Calculations on CH7N7O4 [Pc] with r²SCAN+rVV10 yield a unit cell volume (Z = 2) of 333.6 Å³.